cubic Ag3CuSe2 [I4132] was studied in r2SCAN shifted to the HSE06 gap, where its long-wavelength limit of the optical refractive index n_∞ equals 3.40, its high-frequency dielectric constant ε_∞ equals 11.6, its refractive index n (λ = 589 nm) equals 3.36, its energy at which direct absorption first reaches 1 per micrometre equals 0.87 eV, its computed absorption edge offset above E_g equals 0.30 eV and its energy at which direct absorption first reaches 10 per micrometre equals 1.55 eV.

rhombohedral Cs2Cu3F12Hf [R-3m] was studied in r2SCAN shifted to the HSE06 gap, where its long-wavelength limit of the optical refractive index n_∞ equals 1.48, its high-frequency dielectric constant ε_∞ equals 2.18, its refractive index n (λ = 589 nm) equals 1.49, its static electronic birefringence equals 0.072, its optical anisotropy Δn (589 nm) equals 0.080 and its Abbe coefficient equals 65.